{"compound": "HfTiNi2Cu2Ga2", "space_group": "P-4m2, No. 115", "method": "r2SCAN meta-GGA", "interband ε2 (3 eV)": 16, "interband ε2 (5 eV)": 12}
{"compound": "Sc2GeAs", "space_group": "Cmcm, No. 63", "method": "r2SCAN meta-GGA", "interband ε2 (0.5 eV)": 20, "interband ε2 (0.75 eV)": 18, "interband ε2 (1 eV)": 16, "interband ε2 (1.25 eV)": 15, "interband ε2 (1.5 eV)": 16, "interband ε2 (2 eV)": 13}
{"compound": "Sc3Ir2In3", "space_group": "P-62m, No. 189", "method": "r2SCAN meta-GGA", "interband ε2 (0.5 eV)": 68, "interband ε2 (0.75 eV)": 62, "interband ε2 (1 eV)": 44, "interband ε2 (1.25 eV)": 29, "interband ε2 (1.5 eV)": 20, "interband ε2 (2 eV)": 20}
{"compound": "Sc2Ti2Ge2C", "space_group": "I4/mmm, No. 139", "method": "r2SCAN meta-GGA", "interband ε2 (3 eV)": 15, "interband ε2 (5 eV)": 8.8}
{"compound": "La2IrPdP2O2", "space_group": "P-4m2", "method": "r2SCAN meta-GGA", "interband ε2 (0.5 eV)": 12, "interband ε2 (0.75 eV)": 14, "interband ε2 (1 eV)": 9.2, "interband ε2 (1.25 eV)": 3.4, "interband ε2 (1.5 eV)": 0.71, "interband ε2 (2 eV)": 1.4}
{"compound": "Mg5In2Ga5", "space_group": "C2/m", "method": "r2SCAN meta-GGA", "interband ε2 (3 eV)": 8.2, "interband ε2 (5 eV)": 1.6}
{"compound": "CaMg2Au4In", "space_group": "R-3m, No. 166", "method": "r2SCAN meta-GGA", "interband ε2 (3 eV)": 6.3, "interband ε2 (5 eV)": 4.0}
{"compound": "Mg2Ni", "space_group": "I4/mcm, No. 140", "method": "r2SCAN meta-GGA", "interband ε2 (3 eV)": 14, "interband ε2 (5 eV)": 2.9}